[GGA-PBE] rhombohedral BaTiO3 [R3m], +1.5% uniaxial strain along [0001] (remark: doubtful): hole effective mass mh* harmonically averaged over directions = 1.237 m_0
[LDA] AlN2Sc [P4/mmm, #123], -1.5% [110] uniaxial strain: hole effective mass mh* harmonically averaged over directions = 0.253 m_0
[GGA-PBE] cubic SrF2 [Fm-3m], at 15 GPa (remark: doubtful): hole effective mass mh* harmonically averaged over directions = 1.996 m_0
[TASK] caesium auride [Pm-3m, #221]: hole effective mass mh* harmonically averaged over directions = 0.248 m_0
[LDA] Cl3FK4 [Pm-3m, #221] (remark: doubtful): hole effective mass mh* harmonically averaged over directions = 3.976 m_0
[GGA-PBEsol] HgNa2O2 [I4/mmm, #139], (001) in-plane biaxial strain of -4.5% (remark: doubtful): hole effective mass mh* harmonically averaged over directions = 1.800 m_0
[LDA] GaB2N2P [I-4m2], +1.2% biaxial strain in the (001) plane: hole effective mass mh* harmonically averaged over directions = 0.343 m_0, E_strain = 3.418 meV atom⁻¹, ⟨σ∥⟩ (tension positive) = 4.807 GPa
[GGA-PBEsol] InAlO3 [R3c], -2% biaxial strain in the (0001) plane: hole effective mass mh* harmonically averaged over directions = 1.977 m_0, E_strain = 12.70 meV atom⁻¹, ⟨σ∥⟩ (tension positive) = -9.871 GPa
[r²SCAN] NaCl-type caesium hydride: hole effective mass mh* harmonically averaged over directions = 0.755 m_0
[WC] HfO8Zr3 [Amm2, #38], 10 GPa (remark: doubtful): hole effective mass mh* harmonically averaged over directions = 1.173 m_0
[GGA-PBE] SnSiO4 [P2] (remark: doubtful): hole effective mass mh* harmonically averaged over directions = 5.710 m_0
[r²SCAN] HfO6Pb2Zr [Pmm2, #25] (remark: doubtful): hole effective mass mh* harmonically averaged over directions = 0.600 m_0
[LDA] β-strontium carbodiimide, (0001) in-plane biaxial strain of +1.6%: hole effective mass mh* harmonically averaged over directions = 0.841 m_0, E_strain = 2.282 meV atom⁻¹, ⟨σ∥⟩ (tension positive) = 1.470 GPa
[WC] K2NiF4-type dibarium stannate (remark: doubtful): hole effective mass mh* harmonically averaged over directions = 1.762 m_0
[GGA-PBE] zinc-blende cadmium monosulfide [F-43m, #216], (111) in-plane biaxial strain of -0.75%: hole effective mass mh* harmonically averaged over directions = 0.294 m_0, E_strain = 1.003 meV atom⁻¹, ⟨σ∥⟩ (tension positive) = -0.722 GPa [measured: unstrained CdS (P63mc): hole mass 0.81 m_e (300 K)]
[r²SCAN+rVV10] MgPb2S2Se [I4/mmm]: hole effective mass mh* harmonically averaged over directions = 0.419 m_0
[GGA-PBEsol] monoclinic tungstia [P21/c, #14], (001) in-plane biaxial strain of -1% (remark: doubtful): hole effective mass mh* harmonically averaged over directions = 1.775 m_0
[WC] cubic zinc monosulfide, 4.5 GPa: hole effective mass mh* harmonically averaged over directions = 0.357 m_0 [measured: ZnS (zincblende, F-43m) at ambient pressure: hole mass 0.59 m_e (300 K)]
[GGA-PBE] Ag2AlGaTe4 [I-4, #82]: hole effective mass mh* harmonically averaged over directions = 0.161 m_0, G_Hill = 17.01 GPa, Young's modulus (Voigt–Reuss–Hill average) = 45.00 GPa, highest Gamma-point phonon wavenumber of the calculated cell = 288.1 cm^-1, formation energy referenced to the I-42d phases of AgGaTe2 and AgAlTe2 = 0.723 meV atom⁻¹, Poisson's ratio (Hill) = 0.323
[PBEsol+D3(BJ)+SOC] hexagonal zinc telluride [P63mc, #186], 6 GPa: hole effective mass mh* harmonically averaged over directions = 0.201 m_0 [measured: ZnTe (F-43m) at ambient pressure: hole mass 0.65 m_e (298 K)]
[GGA-PBEsol] Li8STe3 [Pm-3m, #221]: hole effective mass mh* harmonically averaged over directions = 0.486 m_0, G_Hill = 21.77 GPa, Young's modulus (Voigt–Reuss–Hill average) = 52.69 GPa, highest Gamma-point phonon wavenumber of the calculated cell = 438.4 cm^-1, formation energy referenced to the Fm-3m phases of Li2S and Li2Te = 26.86 meV atom⁻¹, Poisson's ratio (Hill) = 0.210
[LAK] ringwoodite (dimagnesium silicate), +2.4% uniaxial deformation along [001], cell otherwise fixed (remark: doubtful): hole effective mass mh* harmonically averaged over directions = 5.453 m_0
[GGA-PBEsol] K4Mg4P3Sb [I4mm, #107] (remark: doubtful): hole effective mass mh* harmonically averaged over directions = 0.659 m_0
[GFN1-xTB (tight binding)] anatase titanium(IV) oxide, (001) in-plane biaxial strain of -1% (remark: doubtful): hole effective mass mh* harmonically averaged over directions = 1.243 m_0 [measured: unstrained TiO2 (anatase, I41/amd): hole mass 0.8 m_e]
[GLLB-SC] antifluorite dimagnesium germanide, 2 GPa: hole effective mass mh* harmonically averaged over directions = 0.221 m_0 [measured: Mg2Ge (CaF2 type, Fm-3m) at ambient pressure: hole mass 0.31 m_e (two degenerate upper valence bands, single value)]
[GLLB-SC] 3R-silver indium oxide (remark: doubtful): hole effective mass mh* harmonically averaged over directions = 1.499 m_0
[GLLB-SC] zinc monoxide, (0001) in-plane biaxial strain of +3.6%: hole effective mass mh* harmonically averaged over directions = 0.747 m_0 [measured: unstrained ZnO (wurtzite, P63mc): hole mass 0.59 m_e (single value)]
[LDA (VWN)] vanadium dibromide [P-3m1, #164], fixed VI2 cell (remark: doubtful): hole effective mass mh* harmonically averaged over directions = 3.327 m_0
[GGA-PBEsol] calcite calcium carbonate, +1.5% [0001] uniaxial strain: hole effective mass mh* harmonically averaged over directions = 2.453 m_0, E_strain = 0.318 meV atom⁻¹, stress along the uniaxial loading direction (positive for tension) = 0.815 GPa
[GGA-PBEsol] otavite (CdCO3) [R-3c]: hole effective mass mh* harmonically averaged over directions = 1.615 m_0, G_Hill = 34.23 GPa, Young's modulus (Voigt–Reuss–Hill average) = 92.43 GPa, single-crystal elastic constant C11 = 186.6 GPa, single-crystal elastic constant C12 = 98.97 GPa, single-crystal elastic constant C13 = 78.70 GPa
[GGA-PBEsol] cristobalite-type boron orthophosphate [I-4, #82], (001) in-plane biaxial strain of +1.5% (remark: doubtful): hole effective mass mh* harmonically averaged over directions = 2.760 m_0
[GGA-PBE] LaLuO3 [P3m1] (remark: doubtful): hole effective mass mh* harmonically averaged over directions = 2.201 m_0